DFT results

Sr4HfZr3O12 (space group P-1)
functional: DFT (r2SCAN)
elastic tensor component C11: 273 GPa
elastic tensor component C12: 114 GPa
elastic tensor component C13: 102 GPa
elastic tensor component C22: 276 GPa
elastic tensor component C23: 90.4 GPa
elastic tensor component C33: 292 GPa

monoclinic Ca2Zr3O8 (space group C2/m), temperature: 300, mass of: Ca, mass: 87.6
functional: Boltzmann equation in r2SCAN, with Ca's mass set to 87.6
average lattice thermal conductivity at 300 K (BTE, r2SCAN) with the atomic mass of one element changed: 5.88 W/mK
largest eigenvalue of κ_lat (r2SCAN, phonon BTE, T = 300 K, one element's mass altered): 6.80 W/mK
lattice thermal conductivity along the least conductive direction at 300 K (BTE, r2SCAN, one element's atomic mass modified): 4.68 W/mK
κL,max/κL,min at 300 K (r²SCAN, BTE, mass of one element modified): 1.45
isotopically pure average lattice thermal conductivity at 300 K (r2SCAN, BTE, one element's mass changed): 5.94 W/mK
average frequency-normalised phonon broadening at 300 K from Boltzmann transport in r2SCAN with a modified mass for one element: 2.14 %

orthorhombic Na3AgO2 (space group Ibam), valence-band holes
functional: HSE06 + spin-orbit coupling
maximum power factor per unit relaxation time (PF/τ) for Seebeck magnitudes ≥ 100 μV/K at 300 K: 6.2 ×10¹⁰ W/(m K² s)

monoclinic CeBr4 (cerium tetrabromide) (space group P2/c)
functional: r2SCAN+rVV10
volume: 35.1 Å³/atom